Compound; Space group; Case; Functional; Remark; Result
Ca3Zn9Al2; Immm; -; r²SCAN; -; "interband ε2 (0.5 eV) 76; interband ε2 (0.75 eV) 57; interband ε2 (1 eV) 53; interband ε2 (1.25 eV) 37; interband ε2 (1.5 eV) 31; interband ε2 (2 eV) 21"
LaY2NpO8; P2/m; -; r²SCAN shifted to the HSE06 gap; -; "calculated onset above band gap 0.61 eV; onset of direct absorption at 10 per μm 2.52 eV; direct absorption at 589 nm 2.4 per μm; efficiency of an ideal solar cell 0.5 μm thick by direct absorption 17.4 %"
Pd5Bi6; Immm; -; r²SCAN; -; resistivity times mean free path along worst axis 15.8 ×10⁻¹⁶ Ω m²
TbSF; P4/nmm; -; r²SCAN; -; mean electron effective mass 0.39 m_e
SrPd5(10-10)/AgGaSe2(110) junction; -; -; r²SCAN+rVV10; this method failed a lab check: work of separation; work of separation 2.25 J/m²
NaAg2PtCl8; P2/m; -; r²SCAN+rVV10; -; sizes of spin moments (with spin-orbit coupling, Ag) 0.17 μB
ordered In0.5Al0.5S; C2/c; -; HSE; -; "calculated least direct gap 2.20 eV; calculated band gap with spin-orbit coupling 2.14 eV"
KAuS; Pnma; -; GGA-PBEsol; -; "mean electronic relative permittivity 4.453; long-wavelength refractive index (mean over directions) 2.110"
PdPt5Se12; C2/m; -; r²SCAN+rVV10; -; bulk modulus 46 GPa
ordered K1.5Na0.5MoO4; C2/c; -; r²SCAN; -; "vibrational free energy (50 K) 57 meV/atom; vibrational free energy (100 K) 53 meV/atom; vibrational free energy (200 K) 37 meV/atom; vibrational free energy (298 K) 12 meV/atom; vibrational free energy (600 K) -103 meV/atom; vibrational free energy (1000 K) -311 meV/atom"
CuAlAt4; I-4; -; r²SCAN+rVV10; -; volume 38.5 Å³/atom
ZrTi3CrMn3Fe4; R3m; -; r²SCAN; -; bulk modulus 112 GPa
ordered PbSb0.25P0.75; P-3; temperature: 300; Boltzmann equation in r²SCAN+rVV10; -; "mean lattice thermal conductivity at 300 K by the Boltzmann equation in r2SCAN 1.01 W/(m K); lattice thermal conductivity in its worst direction at 300 K by the Boltzmann equation in r2SCAN 0.48 W/(m K); ratio of the best direction's lattice thermal conductivity to the worst's at 300 K by the Boltzmann equation in r2SCAN 2.65; mean width of the phonons, as a share of their frequency, at 300 K by the Boltzmann equation in r2SCAN 1.74 %; share of the lattice thermal conductivity that is tunnelling between modes at 300 K by the Boltzmann equation in r2SCAN 5.39 %"
MoNi4Pd; F-43m; -; r²SCAN; -; "states at the Fermi level per eV per atom of its element (Mo 4d) 1.02; states at the Fermi level per eV per atom of its element (Ni 3d) 0.79; states at the Fermi level per eV per atom of its element (Pd 4d) 0.20"
C15H12AgN3O3S; P-1; -; r²SCAN+rVV10; -; "nearest neighbours (C–H) 1.08 Å; nearest neighbours (O–N) 1.24 Å; nearest neighbours (C–N) 1.33 Å; nearest neighbours (C–C) 1.37 Å; nearest neighbours (C–S) 1.74 Å; nearest neighbours (Ag–N) 2.20 Å"
K2PbVCl6; P-1; -; r²SCAN+U+rVV10 shifted to the HSE06 gap; -; "onset of direct absorption at 1 per μm 3.68 eV; calculated onset above band gap 0.11 eV; onset of direct absorption at 10 per μm 5.42 eV; direct absorption at 589 nm 0.00 per μm; efficiency of an ideal solar cell 0.5 μm thick by direct absorption 0.6 %"